DFT results

| Crystal | Space group | Method | Remark | Result |
|---|---|---|---|---|
| orthorhombic MoGeBi | Pnma | r2SCAN+rVV10 | - | total magnetic moment 0.00 μB per formula unit |
| trigonal Na₃YBr₆ (sodium yttrium bromide) | P3̄1c | r2SCAN+rVV10 | - | net magnetic moment 0.00 μB/formula unit |
| tetragonal EuZnSbF | P4/nmm | r²SCAN | other calculations of this phase find no net moment | total spin moment 6.95 μB per formula unit |
| tetragonal Gd₂O₂Te (gadolinium oxytelluride) | I4/mmm | r²SCAN | - | magnetic moment 0.00 μB/formula unit |
| rock-salt neodymium monotelluride | - | r2SCAN+rVV10 | 4f moments left out | net moment 0.00 μB/formula unit |
| MgZnB24C4 | Imm2 | r²SCAN | - | magnetic moment 0.00 μB/formula unit |
| tetragonal Cs₂CdPtCl₆ | I4/mmm | r²SCAN | - | total spin moment 0.00 μB/formula unit |
| TlAgSe | Pnma | HSE06+D3 | - | total magnetic moment per formula unit 0.00 μB |
| monoclinic Li₂V(CO₃)₂ | P2₁/c | r2SCAN+U | - | total magnetic moment 0.00 μB per formula unit |
| corundum-type Mg₄Nb₂O₉ | - | r²SCAN | - | net magnetic moment per f.u. 0.00 μ_B |
| orthorhombic CoAlB | Cmcm | r²SCAN | - | total magnetic moment 0.00 μB/formula unit |
| tetragonal NaAcO | P4/nmm | r²SCAN | - | total magnetic moment 0.00 μB per formula unit |
| hexagonal Sc₆CoTe₂ | P6̄2m | r²SCAN | - | magnetic moment 0.00 μB per formula unit |
| tetragonal GaAs (gallium arsenide) | P4₂/mnm | r²SCAN | - | total spin moment 0.00 μB per formula unit |
| tetragonal LiY(SeO₄)₂ | I4̄ | r²SCAN | - | total spin moment 0.00 μB per formula unit |
| monoclinic Li₅AgO₃ | C2/m | r²SCAN | - | net moment 0.00 μB/formula unit |
| monoclinic Tm₂Si₂O₇ (thulium disilicate) | C2/m | GGA-PBEsol | not the ground state | net magnetic moment 4.00 μB per formula unit |
| fluorite-type PtGa2 | Fm-3m | GGA-PBEsol | - | magnetic moment per formula unit 0.00 μB |
| TiReSe4 | P-6m2 | PBE+D3(BJ) | another spin order may be lower | magnetic moment 0.54 μB/formula unit |
| monoclinic Sc₂Zr₃S₇ | C2/m | r²SCAN | - | total spin moment per formula unit 0.00 μB |
| rhombohedral Dy₃ScS₆ | R3 | r²SCAN | 4f moments left out | magnetic moment per formula unit 0.00 μB |
| NaLiTe | P4/nmm | r2SCAN+rVV10 | - | magnetic moment 0.00 μB/formula unit |
| tetragonal Fe₃Co₄Ge | P4/mmm | HLE17 | - | total magnetic moment 15.31 μB per formula unit |
| CO2-III | Cmce | rev-vdW-DF2 | - | magnetic moment 0.00 μB per formula unit |